DFT results

crystal  symmetry  case  functional  remark  result
SrAu2Te2  I4_1/amd  -  r2SCAN + SOC  -  r2SCAN gap with the coupling 1.33 eV
Zr2NiAs4  P-4m2  -  GGA-PBEsol  without LO-TO splitting  highest zone-center phonon frequency 311 cm-1
NiSnO3  R-3  -  HSE06 hybrid DFT  -  electronic permittivity 4.20; refractive index 2.05; birefringence 0.035; reflectance below the gap 0.118; electronic polarisability 6.88 Å³ per formula unit
Sr2CuAtO6  I4/m  -  r2SCAN+U  -  net magnetic moment 0.0 μB/atom
Zr4NbCN4  R3m  -  GGA-PBEsol  doubtful: the k-mesh, or the interpolation on it, may be too coarse  density of states within about 0.2 eV of the Fermi level 0.319 states/eV per atom
Ag2MgBr4  I-42m  -  r2SCAN+rVV10  -  mean Bader basin volume (Ag) 24.6 Å³; mean Bader basin volume (Mg) 6.6 Å³; mean Bader basin volume (Br) 38.4 Å³
Cd2(SO4)(OH)2  C2/c  self-trapped hole  r2SCAN meta-GGA  -  trapping energy 0.66 eV; level above valence band 2.06 eV; distortion energy 1.40 eV
Nb2TiSiC4  P3m1  [11-20] axis strained uniaxially by +2.4%  HSE06 hybrid DFT  -  density of states within about 0.2 eV of the Fermi level 0.217 states/eV per atom; energy relative to the unstrained cell 3.004 meV/atom; uniaxial stress, positive in tension 3.165 GPa
Ti8C3N2  C2/m  (110) surface, 5.1 Å thick layer  r2SCAN meta-GGA  -  density of states within about 0.2 eV of the Fermi level 1.003 states/eV per atom
Y2Pt4GaSn3  P-4m2  -  r2SCAN meta-GGA  -  wavelength (dip in reflectance) 440 nm; reflectance (dip in reflectance) 39 %
NaZn2BO4  I-42m  -  r2SCAN meta-GGA  -  distance to the next valence band 0.32 eV
chalcopyrite CdGeAs2  -  Pm_Cd defect, Δμ at the growth limit of lowest defect ΔHf  r2SCAN+rVV10 with HSE06 band edges  -  formation energy with Fermi level at valence band top (charge +1) 1.66 eV; formation energy with Fermi level at valence band top (charge 0) 2.18 eV